Computed values

According to r2SCAN meta-GGA, La$_2$Zn$_3$Ga$_5$ [P$\bar{4}$m2] has an energy above the convex hull of 30 meV/atom, a cohesive energy of 3.21 eV per atom, a D(E$_F$) of 0.28 per eV per atom, a γ$_{band}$ of 6.5 mJ/(mol K²) and a calculated density of 6.93 g/cm3.

At the r2SCAN meta-GGA level, V4Mo3Ir [P4/mmm] shows an energy above the convex hull of 18 meV/atom, a cohesive energy of 5.65 eV per atom, a D(E$_F$) of 0.56 per eV per atom, a γ$_{band}$ of 10.56 mJ/(mol K²), a calculated density of 10.07 g/cm3 and a formation energy per atom including spin-orbit coupling of -0.319 eV per atom.

At the r2SCAN meta-GGA level, Mg$_8$PtGa$_2$ [C2/m] shows an energy above the convex hull of 23 meV/atom, a cohesive energy of 2.57 eV per atom, a D(E$_F$) of 0.27 per eV per atom, a γ$_{band}$ of 7.0 mJ/(mol K²), a calculated density of 4.08 g/cm3 and a formation energy per atom including spin-orbit coupling of -0.287 eV per atom.

At the r2SCAN meta-GGA level, Sc2VB6 [P6/mmm] shows an energy above the convex hull of 12 meV/atom, a cohesive energy of 6.42 eV per atom, a D(E$_F$) of 0.17 per eV per atom, a γ$_{band}$ of 3.51 mJ/(mol K²) and a calculated density of 4.11 g/cm3.

At the r2SCAN meta-GGA level, Hf$_3$Zr$_2$Co$_2$ [C2/m] shows an energy above the convex hull of 69 meV/atom, a cohesive energy of 5.88 eV per atom, a D(E$_F$) of 0.84 per eV per atom, a γ$_{band}$ of 13.79 mJ/(mol K²), a calculated density of 10.4 g/cm3 and a formation energy per atom including spin-orbit coupling of -0.187 eV per atom.

At the r2SCAN meta-GGA level, Ag$_3$GaAl$_2$ [P2$_1$/m] shows an energy above the convex hull of 62 meV/atom, a cohesive energy of 3.09 eV per atom, a D(E$_F$) of 0.25 per eV per atom, a γ$_{band}$ of 3.54 mJ/(mol K²) and a calculated density of 7.45 g/cm3.

According to r2SCAN meta-GGA, La$_4$Sn$_2$O [P2$_1$/m] has an energy above the convex hull of 46 meV/atom, a cohesive energy of 5.06 eV per atom, a D(E$_F$) of 0.38 per eV per atom, a γ$_{band}$ of 6.23 mJ/(mol K²), a calculated density of 6.28 g/cm3 and a formation energy per atom including spin-orbit coupling of -1.478 eV per atom.

According to r2SCAN meta-GGA, La2Pd4Ge3Sb [P-4m2] has an energy above the convex hull of 51 meV/atom, a cohesive energy of 4.71 eV per atom, a D(E$_F$) of 0.58 per eV per atom, a γ$_{band}$ of 13.7 mJ/(mol K²), a calculated density of 8.50 g/cm3 and a formation energy per atom including spin-orbit coupling of -0.868 eV per atom.